Simulation summary

With PBEsol, we obtain for La2OsCuSi4 (Amm2) an electronic density of states near the Fermi level (within about 0.2 eV) of 0.466 states/eV per atom. Calculations on Y2PtIn3 (Pmm2) with r2SCAN yield an interband part of Im ε(ω) at a photon energy of 3 eV of 12 and an interband part of Im ε(ω) at a photon energy of 5 eV of 7.5. Calculations on Rb2Dy2US6 (C2/m) with r²SCAN+rVV10 yield an electron density-of-states effective mass of 13 mₑ, a NC (300 K) of 1.2e+21 per cm³, an energy distance to the next-lowest conduction band with the same spin orientation of 0.20 eV, a DOS effective mass m*_DOS (holes) of 22 mₑ, an effective valence band density of states (300 K) of 2.6e+21 per cm³ and an energy separation to the next valence band of the same spin of 0.01 eV. With HSE06, we obtain for MgSc2O (R-3m) a Debye temperature ΘD from the average sound velocity of 498.0 K. With r²SCAN+rVV10 shifted to the HSE06 gap, we obtain for Bi2ZrS5 (Cmcm) an a-axis refractive index at 589 nm of 3.87, a refractive index for 589 nm light polarised parallel to the b-axis of 3.32 and a nc(589 nm) of 4.09. With PET-MAD-S 1.6+D3(BJ) (machine-learned potential), we obtain for MgBiSbF8 (Cm) (remark: without LO-TO splitting) a maximum zone-center phonon frequency (no LO-TO splitting) of 536 1/cm. With r²SCAN with HSE06 band edges, we obtain for the P_N defect in Ca3VN3 (Cmcm) (site 8g at 0.19 0.62 0.25, in the growth that favours it most) a formation energy ΔEf with the Fermi level at the center of the bandgap of 1.85 eV. With r2SCAN, we obtain for MgZrIr2 (Fm-3m) a bulk modulus K of 194 GPa. With r²SCAN with spin–orbit coupling, we obtain for Rh2TeO6 (P4_2/mnm) (remark: The undoped crystal's own electrons and holes change the coefficient by 10 μV/K or more up to 10²⁰ per cm³ at 300 K, up to 10²¹ at 600 K and up to 10²¹ at 900 K, and the second set's often at heavier doping and lower temperature too. Those values, of which some even have their sign reversed, hang on the gap, and on giving electrons and holes the same relaxation time. r2SCAN usually makes a gap too narrow. HSE06 gives these bands a gap of 1.50 eV) an intrinsic conductivity per unit relaxation time (σ/τ) at T = 300 K of 1.0 ×10¹⁸ per Ω m s, an intrinsic conductivity per unit relaxation time (σ/τ) at T = 600 K of 7.1 ×10¹⁸ per Ω m s and an intrinsic conductivity per unit relaxation time (σ/τ) at T = 900 K of 16 ×10¹⁸ per Ω m s. Calculations on CaTiAs2O8 (C2/m) (on the lattice of CaTiP2O8) with r2SCAN (remark: doubtful) yield an electron band mass of 1.60 mₑ. With r2SCAN, we obtain for Ce4Tm11S22 (C2/m) an enthalpy of formation of -2.44 eV atom⁻¹. Calculations on the neutral V_O defect in TlTaOBr2Cl2 (C2) (O-rich) with r²SCAN+rVV10 yield an energy of formation with atoms fixed at their unrelaxed positions of 6.89 eV and a ΔM_tot of 1.9 μB. Calculations on B2NP (P3m1) (at 16 GPa) with PBEsol yield a lowest q = 0 optical phonon frequency ν_opt (minus sign if imaginary) of 258.4 1/cm. With r2SCAN, we obtain for WO3 (P21/c) (at 300 K) a lattice heat conductivity of 8.5 W/(m K), a lattice contribution to thermal conductivity in the isotopically pure limit of 8.6 W/(m K), a lattice thermal conductivity at a grain size of 100 nm of 7.0 W/(m K), a thermal diffusivity of the lattice of 3.8 mm²/s, a CV per unit volume of 2.27 MJ/(m³ K) and an anharmonic linewidth/frequency (heat-capacity-weighted, %) of 1.7. Calculations on LaAlO3/CaTiO3 on LSAT(001) with a dielectric-dependent hybrid with spin–orbit coupling yield a valence-band edge of LaAlO3 above that of CaTiO3 of -0.091 eV, a calculated Eg(LaAlO3) of 5.449 eV and a calculated Eg(CaTiO3) of 3.886 eV. Calculations on CuVS3 (Pnma) with r2SCAN yield a convex hull distance ΔE_hull of 81 meV atom⁻¹, an E_coh of 4.21 eV atom⁻¹ and a density ρ of 3.88 g/cm³.